Simulation summary

Formula  Symmetry  Method  Formation enthalpy [eV atom⁻¹]
tetragonal Pd5PtAs  P4/mmm  r2SCAN  -0.22
CsGeO6Br  P312  LDA  -0.96
triclinic C14H11ClN2OS  P-1  r2SCAN+rVV10  -0.09
SrSnP  P4/nmm  TM  -0.81
cubic Mg3ZnO4  Pm-3m  r2SCAN  -2.64
tetragonal AgCuCdGeSe4  I-4  r2SCAN+rVV10  -0.37
cubic Mg7Zn  Fm-3m  SOGGA  0.02
cubic Nb2O3F3  F-43m  r2SCAN  -3.04
triclinic In3Ga4AlSe12S8  P1  r2SCAN+rVV10  -0.52
monoclinic Tb3In5S12  P2_1/m  HSE06  -1.29
monoclinic Sr2LaNpO6  P2_1/c  r2SCAN  -3.39
monoclinic BaSrH2F6  C2/c  r2SCAN  -3.20
trigonal LiAgPdF6  P-31c  r2SCAN  -1.86
Ti2V3Mn  R-3m  r2SCAN  -0.04
ZrSi2N4  Cc  r2SCAN  -1.33
monoclinic NiV2O6 (nickel(II) metavanadate)  P2/m  r2SCAN+U  -2.09